[rev-vdW-DF2] Re2Se3Te in P-6m2, hexagonal (remark: another spin order may be lower): total magnetic moment = 0.64 μB per formula unit
[HSE] CsCrTe2 in C2/m (remark: another spin order may be lower): total magnetic moment = 3.0 μB per formula unit
[GGA-PBE] Fe4GeSi4 in P2_1/m, monoclinic (remark: another spin order may be lower): total magnetic moment = 2.69 μB per formula unit
[r²SCAN] PbOsO3 in Fd-3m, cubic: total magnetic moment = 0.00 μB per formula unit
[r²SCAN+rVV10] Cs4SrCdTe4 in I222, orthorhombic: total magnetic moment = 0.00 μB per formula unit
[r²SCAN+rVV10] Cs3NaU3S8 in R-3m, rhombohedral: total magnetic moment = 6.0 μB per formula unit
[r²SCAN+rVV10] Hf3ZnN in Cmcm, orthorhombic: total magnetic moment = 0.00 μB per formula unit
[r²SCAN] AlBP2 in I-42d, tetragonal: total magnetic moment = 0.00 μB per formula unit